First-principles data

With r2SCAN meta-GGA, we obtain for C14 Be2V (P6_3/mmc) a ρ × λ (worst axis) of 18.1 ×10⁻¹⁶ Ω m².
With r2SCAN meta-GGA, we obtain for In5Pd4Sr2 (Fmmm) a ρ × λ (worst axis) of 20.3 ×10⁻¹⁶ Ω m².
With r2SCAN meta-GGA, we obtain for Al5Zn6Ag (C2/m) a ρ × λ (worst axis) of 9.61 ×10⁻¹⁶ Ω m².
With r2SCAN meta-GGA, we obtain for Ru2FeZrC (P4/mmm) a ρ × λ (worst axis) of 28.4 ×10⁻¹⁶ Ω m².
Calculations on PtRh8 (I4/mmm) with r2SCAN meta-GGA yield a ρ × λ (worst axis) of 4.05 ×10⁻¹⁶ Ω m².
With r2SCAN meta-GGA, we obtain for Co6Fe (C2/m) a ρ × λ (worst axis) of 6.46 ×10⁻¹⁶ Ω m² and a spin polarization P of the electric current of 59 %.
Calculations on AgBa2Sb3 (Fmmm) with r²SCAN+rVV10 yield a ρ × λ (worst axis) of 131 ×10⁻¹⁶ Ω m².
Calculations on Ni5Rh2Zn (Fmmm) with r2SCAN meta-GGA yield a ρ × λ (worst axis) of 11.7 ×10⁻¹⁶ Ω m² and a spin polarization P of the electric current of 46 %.
Calculations on La4SiAsTe2 (P2/m) with r²SCAN+rVV10 yield a ρ × λ (worst axis) of 34.8 ×10⁻¹⁶ Ω m².
With r2SCAN meta-GGA, we obtain for GaAu8Y2 (Immm) a ρ × λ (worst axis) of 20.1 ×10⁻¹⁶ Ω m².
With r²SCAN+rVV10, we obtain for Au6SrBa8 (R-3) a ρ × λ (worst axis) of 97.8 ×10⁻¹⁶ Ω m².
With r2SCAN meta-GGA, we obtain for Ti3Sc5N8 (R-3m) a ρ × λ (worst axis) of 12.5 ×10⁻¹⁶ Ω m².
With r2SCAN meta-GGA, we obtain for Cu2LaGeP (P4/nmm) a ρ × λ (worst axis) of 210 ×10⁻¹⁶ Ω m².
With r²SCAN+rVV10, we obtain for Cs2CrSe3 (Cmcm) a ρ × λ (worst axis) of 328 ×10⁻¹⁶ Ω m² and a spin polarization P of the electric current of 100 %.
With r2SCAN meta-GGA, we obtain for Ir3NiSc2Si4 (P-4m2) a ρ × λ (worst axis) of 43.9 ×10⁻¹⁶ Ω m².
Calculations on CoFeMg2La6 (R3m) with r2SCAN meta-GGA yield a ρ × λ (worst axis) of 18.6 ×10⁻¹⁶ Ω m².
Calculations on Ag5Au6Zn (Cmmm) with r2SCAN meta-GGA yield a ρ × λ (worst axis) of 10.6 ×10⁻¹⁶ Ω m².
Calculations on ThCr2Si2-type Ni2LaAs2 with r2SCAN meta-GGA yield a ρ × λ (worst axis) of 15.4 ×10⁻¹⁶ Ω m².
With r2SCAN meta-GGA, we obtain for CaRhSb2 (P4/nmm) a ρ × λ (worst axis) of 112 ×10⁻¹⁶ Ω m² and a spin polarization P of the electric current of -4 %.
Calculations on PdAuGa2 (C2/m) with r2SCAN meta-GGA yield a ρ × λ (worst axis) of 14.9 ×10⁻¹⁶ Ω m².
With r2SCAN meta-GGA, we obtain for AlZnYCa (P4mm) a ρ × λ (worst axis) of 22.9 ×10⁻¹⁶ Ω m² and a spin polarization P of the electric current of -7 %.
With r2SCAN meta-GGA, we obtain for ZnPt3Ni (C2/m) a ρ × λ (worst axis) of 15.8 ×10⁻¹⁶ Ω m² and a spin polarization P of the electric current of 46 %.
Calculations on PuCeKS4 (Imma) with r²SCAN+rVV10 yield a ρ × λ (worst axis) of 375 ×10⁻¹⁶ Ω m² and a spin polarization P of the electric current of 100 %.
Calculations on RhScAs (P-62m) with r2SCAN meta-GGA yield a ρ × λ (worst axis) of 25.3 ×10⁻¹⁶ Ω m².
With r2SCAN meta-GGA, we obtain for AgPt3Mg4 (R-3m) a ρ × λ (worst axis) of 10.9 ×10⁻¹⁶ Ω m².
Calculations on Fe3Rh4In (P4/mmm) with r2SCAN meta-GGA yield a ρ × λ (worst axis) of 16.4 ×10⁻¹⁶ Ω m² and a spin polarization P of the electric current of 73 %.
Calculations on AlFe3Ta2 (P6_3/mmc) with r2SCAN meta-GGA yield a ρ × λ (worst axis) of 33.7 ×10⁻¹⁶ Ω m².
With r2SCAN meta-GGA, we obtain for Al7Ir5Y6 (P6_3/mcm) a ρ × λ (worst axis) of 48.0 ×10⁻¹⁶ Ω m².
Calculations on IrCoLa (C2/m) with r2SCAN meta-GGA yield a ρ × λ (worst axis) of 35.7 ×10⁻¹⁶ Ω m².
With r2SCAN meta-GGA, we obtain for Al2Y2La (P4/mbm) a ρ × λ (worst axis) of 30.4 ×10⁻¹⁶ Ω m².
Calculations on CoLaC2 (Cc) with r2SCAN meta-GGA yield a ρ × λ (worst axis) of 728 ×10⁻¹⁶ Ω m².
With r2SCAN meta-GGA, we obtain for AgPt4Sr2As3 (P-4m2) a ρ × λ (worst axis) of 23.5 ×10⁻¹⁶ Ω m².